According to r²SCAN, TiCuGaAl (Pmmm) has a unscreened plasma energy of free electrons of 4.71 eV, a least unscreened plasma energy over polarisations of 4.39 eV, a lowest plasmon of 16.34 eV, a sunlight absorbed by an opaque piece of 48 %, a daylight through a 10 nm film of 27 % and a width of hyperbolic range of 0.00 eV.

At the r²SCAN level, MgCu2Zn10 (Fmmm) shows a unscreened plasma energy of free electrons of 6.54 eV, a least unscreened plasma energy over polarisations of 5.77 eV, a lowest plasmon of 12.12 eV, a plasmonic quality −ε1/ε2 at 633 nm of 0.99, a sunlight absorbed by an opaque piece of 20 % and a daylight through a 10 nm film of 15 %.

According to r2SCAN+rVV10, Y6ZnTe3Se2 (C2/m) has a unscreened plasma energy of free electrons of 3.16 eV, a least unscreened plasma energy over polarisations of 2.66 eV, a lowest plasmon of 15.82 eV, a sunlight absorbed by an opaque piece of 60 %, a daylight through a 10 nm film of 53 % and a width of hyperbolic range of 0.00 eV.

According to r²SCAN, Sr2ScAu4Ga3 (P-4m2) has a unscreened plasma energy of free electrons of 3.70 eV, a least unscreened plasma energy over polarisations of 2.60 eV, a lowest plasmon of 10.53 eV, a plasmonic quality −ε1/ε2 at 633 nm of 0.61, a sunlight absorbed by an opaque piece of 36 % and a daylight through a 10 nm film of 29 %.

At the r²SCAN level, Mg12PdCu6 (Im-3) shows a unscreened plasma energy of free electrons of 4.87 eV, a lowest plasmon of 10.90 eV, a plasmonic quality −ε1/ε2 at 633 nm of 1.7, a sunlight absorbed by an opaque piece of 18 %, a daylight through a 10 nm film of 24 % and a mean interband ε2 from 800 to 2500 nm of 72.

At the r²SCAN level, AgPdSe2 (R-3m) shows a unscreened plasma energy of free electrons of 5.02 eV, a least unscreened plasma energy over polarisations of 4.29 eV, a lowest plasmon of 16.87 eV, a plasmonic quality −ε1/ε2 at 633 nm of 1.0, a sunlight absorbed by an opaque piece of 29 % and a daylight through a 10 nm film of 34 %.

At the r²SCAN level, Ca2MgCu3Ga4 (P-4m2) shows a unscreened plasma energy of free electrons of 6.34 eV, a least unscreened plasma energy over polarisations of 5.47 eV, a lowest plasmon of 13.07 eV, a plasmonic quality −ε1/ε2 at 633 nm of 1.2, a sunlight absorbed by an opaque piece of 26 % and a daylight through a 10 nm film of 39 %.

According to r²SCAN, Ca3Ni2Ge8 (Cmmm) has a unscreened plasma energy of free electrons of 4.17 eV, a least unscreened plasma energy over polarisations of 2.17 eV, a lowest plasmon of 15.28 eV, a plasmonic quality −ε1/ε2 at 633 nm of 0.09, a sunlight absorbed by an opaque piece of 40 % and a daylight through a 10 nm film of 21 %.

According to r²SCAN, YGe (Pnma) has a unscreened plasma energy of free electrons of 3.68 eV, a least unscreened plasma energy over polarisations of 2.17 eV, a lowest plasmon of 15.11 eV, a sunlight absorbed by an opaque piece of 52 %, a daylight through a 10 nm film of 28 % and a width of hyperbolic range of 0.25 eV.

According to r2SCAN+rVV10, LaAtBr (Cmcm) has a unscreened plasma energy of free electrons of 2.41 eV, a least unscreened plasma energy over polarisations of 0.36 eV, a lowest plasmon of 8.87 eV, an interband onset of 0.60 eV, a sunlight absorbed by an opaque piece of 76 % and a daylight through a 10 nm film of 82 %.

At the r²SCAN level, FeNi2PtN (P4/mmm) shows a unscreened plasma energy of free electrons of 3.89 eV, a least unscreened plasma energy over polarisations of 3.50 eV, a lowest plasmon of 23.98 eV, a sunlight absorbed by an opaque piece of 43 %, a daylight through a 10 nm film of 22 % and a width of hyperbolic range of 0.00 eV.

At the r²SCAN level, CaRhSi4 (C2/m) shows a unscreened plasma energy of free electrons of 3.77 eV, a least unscreened plasma energy over polarisations of 2.93 eV, a lowest plasmon of 17.05 eV, a sunlight absorbed by an opaque piece of 47 %, a daylight through a 10 nm film of 23 % and a width of hyperbolic range of 0.00 eV.

At the r²SCAN level, Mg3Hf2In3 (Pmmm) shows a unscreened plasma energy of free electrons of 4.50 eV, a least unscreened plasma energy over polarisations of 4.36 eV, a lowest plasmon of 12.78 eV, a sunlight absorbed by an opaque piece of 44 %, a daylight through a 10 nm film of 20 % and a width of hyperbolic range of 0.00 eV.

According to r²SCAN, Zr2NiGe (P21/m) has a unscreened plasma energy of free electrons of 3.29 eV, a least unscreened plasma energy over polarisations of 2.74 eV, a lowest plasmon of 17.08 eV, a sunlight absorbed by an opaque piece of 47 %, a daylight through a 10 nm film of 32 % and a width of hyperbolic range of 0.00 eV.

According to r²SCAN, Sc4Mg5Ni2 (P2/m) has a unscreened plasma energy of free electrons of 3.36 eV, a least unscreened plasma energy over polarisations of 3.06 eV, a lowest plasmon of 12.20 eV, a plasmonic quality −ε1/ε2 at 633 nm of 0.48, a sunlight absorbed by an opaque piece of 35 % and a daylight through a 10 nm film of 33 %.

At the r²SCAN level, Hf6NiRh5 (Immm) shows a unscreened plasma energy of free electrons of 4.62 eV, a least unscreened plasma energy over polarisations of 3.80 eV, a lowest plasmon of 12.37 eV, a plasmonic quality −ε1/ε2 at 633 nm of 0.45, a sunlight absorbed by an opaque piece of 39 % and a daylight through a 10 nm film of 45 %.

According to r²SCAN, Mg2Zn3Ge (R-3m) has a unscreened plasma energy of free electrons of 7.36 eV, a least unscreened plasma energy over polarisations of 6.53 eV, a lowest plasmon of 13.09 eV, a plasmonic quality −ε1/ε2 at 633 nm of 0.87, a sunlight absorbed by an opaque piece of 23 % and a daylight through a 10 nm film of 15 %.

At the r²SCAN level, La4Pd12Ga (Im-3m) shows a unscreened plasma energy of free electrons of 3.17 eV, a lowest plasmon of 10.45 eV, a sunlight absorbed by an opaque piece of 50 %, a daylight through a 10 nm film of 25 % and a mean interband ε2 from 800 to 2500 nm of 24.

At the r²SCAN level, Co2NiAl (I-4m2) shows a unscreened plasma energy of free electrons of 6.74 eV, a least unscreened plasma energy over polarisations of 6.68 eV, a lowest plasmon of 16.83 eV, a plasmonic quality −ε1/ε2 at 633 nm of 0.16, a sunlight absorbed by an opaque piece of 36 % and a daylight through a 10 nm film of 25 %.

At the r²SCAN level, Ti3CuZn2 (P4/mmm) shows a unscreened plasma energy of free electrons of 4.50 eV, a least unscreened plasma energy over polarisations of 3.63 eV, a lowest plasmon of 14.86 eV, a sunlight absorbed by an opaque piece of 43 %, a daylight through a 10 nm film of 27 % and a width of hyperbolic range of 0.00 eV.

According to r²SCAN, LaAgIn3 (C2/m) has a unscreened plasma energy of free electrons of 3.75 eV, a least unscreened plasma energy over polarisations of 3.10 eV, a lowest plasmon of 11.18 eV, a plasmonic quality −ε1/ε2 at 633 nm of 0.35, a sunlight absorbed by an opaque piece of 33 % and a daylight through a 10 nm film of 17 %.

According to r²SCAN, RuSb (Pnma) has a unscreened plasma energy of free electrons of 3.79 eV, a least unscreened plasma energy over polarisations of 3.13 eV, a sunlight absorbed by an opaque piece of 53 %, a daylight through a 10 nm film of 27 % and a mean interband ε2 from 800 to 2500 nm of 16.

According to r²SCAN, Y2Cu4AgGa3 (P-4m2) has a unscreened plasma energy of free electrons of 5.22 eV, a least unscreened plasma energy over polarisations of 3.77 eV, a lowest plasmon of 13.23 eV, a plasmonic quality −ε1/ε2 at 633 nm of 1.7, a sunlight absorbed by an opaque piece of 28 % and a daylight through a 10 nm film of 50 %.

At the r²SCAN level, HfRhPtZn (F-43m) shows a unscreened plasma energy of free electrons of 5.69 eV, a lowest plasmon of 14.97 eV, a plasmonic quality −ε1/ε2 at 633 nm of 0.22, a sunlight absorbed by an opaque piece of 44 %, a daylight through a 10 nm film of 45 % and a mean interband ε2 from 800 to 2500 nm of 20.